Computed values

orthorhombic Y4CBiSb (Cmcm, no. 63) was studied in r2SCAN+rVV10, where its states at the Fermi level equals 0.72 per eV per atom.

Within r²SCAN, rhombohedral EuAg4Sb2 (R-3m, no. 166) is found to have a states at the Fermi level of 0.24 per eV per atom.

tetragonal Sc3Ru5Si2 (P4/mbm, no. 127) was studied in r²SCAN, where its states at the Fermi level equals 0.72 per eV per atom.

tetragonal LaMgNiSn2 (P4/nmm, no. 129) was studied in r²SCAN, where its states at the Fermi level equals 0.37 per eV per atom.